Calculated properties

Q: What does r²SCAN give for LiSO3F in C2/m?
A: The net moment per formula unit is 0.00 μB.

Q: What does r²SCAN give for Cu2Cd3Ge4S12 in I-4?
A: The net moment per formula unit is 0.00 μB.

Q: What does r²SCAN give for NdMnCo3B in P6/mmm (remark: 4f moments left out)?
A: The net moment per formula unit is 0.00 μB.

Task: estimate the r²SCAN result for Ga2AlAs3 in I-4m2.
Answer: net moment per formula unit 0.00 μB

Q: What does r²SCAN give for Ce2Fe12P7 in P-6 (remark: the magnetic order is undecided)?
A: The net moment per formula unit is 0.31 μB.

Task: estimate the PBEsol result for PtCo2Pd5 in Pm (remark: another spin order may be lower).
Answer: net moment per formula unit 5.77 μB

Q: What does PBEsol give for LaNi4Co in Cmmm?
A: The net moment per formula unit is 2.50 μB.

Q: What does r2SCAN+U give for Ba2FeOsO6 in R-3m?
A: The net moment per formula unit is 2.0 μB.

Task: estimate the r²SCAN result for MgTa3H8 in Pm-3m.
Answer: net moment per formula unit 0.00 μB

Q: What does r²SCAN give for La3Cu5 in Cmcm?
A: The net moment per formula unit is 0.00 μB.

Task: estimate the r2SCAN+D4 result for YNbN2Cl2 in I4mm.
Answer: net moment per formula unit 0.00 μB

Q: What does r²SCAN give for Ag2PdGaF6 in P-1?
A: The net moment per formula unit is 0.00 μB.

Q: What does r²SCAN give for Mn2Ir in Cmmm?
A: The net moment per formula unit is 0.00 μB.

Task: estimate the r2SCAN+rVV10 result for Ca2FeO3Br in I4mm.
Answer: net moment per formula unit 0.00 μB

Task: estimate the r²SCAN result for In2Hf4N3 in P-3m1.
Answer: net moment per formula unit 0.00 μB

Task: estimate the r2SCAN+D3 result for rhombohedral nickel sulphide (remark: D3 may have made this false; in its own antiferromagnetic order).
Answer: net moment per formula unit 0.00 μB